First-principles data

compound & symmetry & method & remark & result \\
\hline
hexagonal TiPtGe & P$\bar{6}$m2, No. 187 & TPSS & - & unit cell volume 46.03 Å³; number of formula units Z 1 \\
tetragonal TiSiO$_{4}$ & I4$_{1}$/a, No. 88 & MACE-MPA-0+D3(BJ) (machine-learned potential) & - & unit cell volume (24 atoms) 213.1 Å³ \\
tetragonal Zn$_{3}$WN$_{4}$ & I$\bar{4}$2m, No. 121 & PBEsol & - & unit cell volume 191.9 Å³; number of formula units Z 2 \\
orthorhombic BrI & Cmcm, No. 63 & optPBE-vdW & doubtful: it relaxed to a cell whose proportions differ from the given one's by over 8% & unit cell volume 314.0 Å³; number of formula units Z 4 \\
LiSrBi & F-43m & r²SCAN+rVV10 & - & unit cell volume 420.8 Å³; number of formula units Z 4; volume per atom 35.07 Å³ \\
tetragonal VCr$_{4}$Al & P4/mmm, No. 123 & r2SCAN & - & unit cell volume (Z = 1) 79.80 Å³; volume per atom 13.30 Å³ \\
orthorhombic Sr$_{4}$SSe$_{3}$ & Pmmm, No. 47 & r²SCAN+D3(BJ) & - & unit cell volume 236.2 Å³; number of formula units Z 1 \\
CoAgGaSb & Pmn21 & PBE & - & unit cell volume 140.6 Å³; number of atoms in the cell 8 \\
CuNi3O4 & Cmmm & r²SCAN+U & - & unit cell volume 148.5 Å³; number of atoms in the cell 16 \\
monoclinic Tl$_{2}$Te$_{3}$ & Cc, No. 9 & r²SCAN0 & - & unit cell volume 743.6 Å³; number of formula units Z 4 \\
cubic Co$_{2}$Si & Fm$\bar{3}$m, No. 225 & LDA & - & unit cell volume 138.3 Å³; number of formula units Z 4 \\
YbSe4Cl6 & P-1 & r²SCAN+rVV10 & - & unit cell volume 307.7 Å³; number of formula units Z 1 \\